RbK2(CO3)2 (R-3m); DFT-r2SCAN; net magnetic moment μ 0.09 Bohr magnetons per atom
NaCdF4 (P2_1/c); DFT-r2SCAN; net magnetic moment μ 0.17 Bohr magnetons per atom
ScCo3B2 (P6/mmm); DFT-r2SCAN; net magnetic moment μ 0.00 Bohr magnetons per atom
L10 PdPt (P4/mmm); DFT-r2SCAN; net magnetic moment μ 0.27 Bohr magnetons per atom
MgTi2O4 (R3m); DFT-r2SCAN; net magnetic moment μ 0.00 Bohr magnetons per atom
Au2GeMoO6 (P-1); DFT-r2SCAN; net magnetic moment μ 0.00 Bohr magnetons per atom
GdRuO4 (P-1); DFT-r2SCAN; net magnetic moment μ 0.58 Bohr magnetons per atom
yttrium gallium garnet (Y3Ga5O12) (Ia-3d); DFT-r2SCAN; net magnetic moment μ 0.00 Bohr magnetons per atom
Ta6FeGa2 (P-62m); DFT-r2SCAN; net magnetic moment μ 0.04 Bohr magnetons per atom
Li2BiNbO6 (R3); r2SCANh; net magnetic moment μ 0.00 Bohr magnetons per atom
K2PdAs2 (Cmcm); DFT-r2SCAN; net magnetic moment μ 0.00 Bohr magnetons per atom
Na3ScCr2O6 (C2/m); r2SCAN+U; net magnetic moment μ 0.00 Bohr magnetons per atom